Computed values

## SnPdCu in I4/mmm
DFT-PBEsol results
second-order elastic constant C33: 177.1 GPa
second-order elastic constant C44: 44.14 GPa
maximum zone-centre phonon frequency ω_max of the modelled cell: 209.4 cm^-1
Poisson's ratio νH in the Hill approximation: 0.370
polycrystalline longitudinal elastic wave velocity vl: 4.335 km/s
polycrystalline shear wave velocity: 1.971 km/s

## AlBa3P3 in Cmce
r2SCAN+rVV10 results
E above hull: 0.0 meV per atom
E_coh: 4.26 eV per atom
ρ: 4.17 g/cm3